crystal  symmetry  case  theory  γ_el [mJ/(mol K²)]
Ti4O5  I4/m  +2% uniaxial strain along [001]  PBEsol+DMFT  12.915
CoCu2Al4  Cm  -  PBEsol+DMFT  7.056
VZr₅C₆  C2/m, monoclinic  on the lattice of HfZr5C6  PBEsol+DMFT  9.65
Mo₃TaC₂N₂  R-3m, rhombohedral  on the lattice of Zr3TaC2N2  PBEsol+DMFT  19.248
HfVNi₄  Pmmn, orthorhombic  -  PBEsol+DMFT  9.744
YCo₂Ge₂  Fmmm, orthorhombic  -  PBEsol+DMFT  9.740
V₃B₄  Immm, orthorhombic  -  PBEsol+DMFT  7.875
ZrNbCN  Pmma, orthorhombic  -  PBEsol+DMFT  1.912
CaCo₂Ge₂  I4/mmm, tetragonal  on the lattice of CaCo2Sn2  PBEsol+DMFT  26.060
VRhSb  F-43m  at 7.5 GPa  PBEsol+DMFT  25.131
Cu₂CoS₃  Pmmn, orthorhombic  +1% uniaxial strain along [001]  PBEsol+DMFT  7.194
CsMoBr6  R-3m  -  PBEsol+DMFT  57.136
CrMoIr₈  P4/m, tetragonal  -  PBEsol+DMFT  32.97
NiAgAl2  Fm-3m  -  PBEsol+DMFT  2.312
Fe₆BSi₂  P-62m, hexagonal  -  PBEsol+DMFT  182.88
1T-vanadium diselenide (VSe2)  -  +2% uniaxial strain along [0001], other dimensions held  PBEsol+DMFT  12.072